Simulation summary

With DFT-r2SCAN, we obtain for the (100) face of Nb2CrB2 [P4/mbm] (Cr-terminated, with B beneath and, on the other side, B-terminated, with Nb beneath) an average surface energy of 3.30 J m⁻² and an average of the principal surface stresses (mean of both faces, tension positive) of 2.8 N/m.
Calculations on K4NdEr3Se8 [R-3m] with r2SCAN+rVV10 shifted to the HSE06 gap yield a refractive index for 589 nm light polarised normal to the c axis of 2.49 and a refractive index nc at 589 nm of 2.31.
With DFT-r2SCAN, we obtain for Ca2YbCu2O4Cl2 [I4/mmm] a computed energy gap of 0.00 eV.
Calculations on p-type carriers in Na2ZnGeO4 [Pc] with r2SCAN with spin–orbit coupling (remark: The holes are so heavy that they may hop rather than move in bands, which the calculation assumes) yield a maximum PF/τ at 300 K of 10 ×10¹⁰ W/(m K² s), a maximum PF/τ at 600 K of 12 ×10¹⁰ W/(m K² s) and a maximum PF/τ at 900 K of 12 ×10¹⁰ W/(m K² s).